Task: estimate the DFT-r2SCAN result for CdFeNiO4 [Cmcm] (remark: another spin order may be lower).
Answer: net moment 2.00 μB/formula unit

Task: estimate the rev-vdW-DF2 result for β-beryllium nitride.
Answer: total magnetic moment 0.00 μB/formula unit

Q: What does DFT-r2SCAN give for YbBe2N2 [I4/mcm]?
A: The magnetic moment is 0.00 μB per formula unit.

Q: What does r²SCAN+rVV10 give for AlTiS3 [P63/mmc] (remark: the magnetic order is undecided)?
A: The net magnetic moment is 0.00 μB per formula unit.

Q: What does r²SCAN+rVV10 give for InSnTe [R-3m]?
A: The total spin moment is 0.00 μB per formula unit.

Task: estimate the DFT-r2SCAN result for As2B9NaP8 [C222].
Answer: magnetic moment 0.00 μB/formula unit

Task: estimate the DFT-r2SCAN result for BiCo2LaO6 [P4mm].
Answer: net magnetic moment 0.00 μB per formula unit

Q: What does DFT-r2SCAN give for Cd3Cu [P63/mmc]?
A: The total magnetic moment is 0.00 μB/formula unit.